## Sn₂HgBi₂ in P4/mbm, No. 127
HSE06 hybrid DFT results
remark: doubtful
D(E) averaged from about 0.2 eV below to about 0.2 eV above E_F: 0.408 states/eV per atom

## BaCuAl2 in R-3m, on the lattice of BaPtAl2
AM05 results
D(E) averaged from about 0.2 eV below to about 0.2 eV above E_F: 0.799 states/eV per atom
mean Fermi velocity ⟨v_F⟩: 3.959 10⁵ m/s

## Rh₂CoSn in I4/mmm, No. 139
PBEsol+SOC results
D(E) averaged from about 0.2 eV below to about 0.2 eV above E_F: 1.026 states/eV per atom
largest on-site spin moment: 1.700 μ_B
maximum absolute m_orb over all atomic sites: 0.121 μ_B

## Fe₃Si₂ in R-3m, No. 166, -2.25% biaxial strain in the (0001) plane, other dimensions held
DFT (PBEsol) results
D(E) averaged from about 0.2 eV below to about 0.2 eV above E_F: 0.730 states/eV per atom
spin polarization near the Fermi level: -45.42 %
largest on-site spin moment: 1.527 μ_B
avg. in-plane stress (+ = tension): -14.00 GPa

## TaFe₆Ga in P4/mmm, No. 123, -1.5% uniaxial strain along [001]
r2SCAN meta-GGA results
D(E) averaged from about 0.2 eV below to about 0.2 eV above E_F: 0.417 states/eV per atom
spin polarization near the Fermi level: -55.24 %
largest on-site spin moment: 2.345 μ_B

## MgZr2N in R-3m
LAK results
D(E) averaged from about 0.2 eV below to about 0.2 eV above E_F: 0.563 states/eV per atom
mean Fermi velocity ⟨v_F⟩: 3.456 10⁵ m/s

## (001)-oriented Ca₄Mg surface in P-42₁c, No. 114, 11.5 Å film
r2SCAN meta-GGA results
D(E) averaged from about 0.2 eV below to about 0.2 eV above E_F: 1.103 states/eV per atom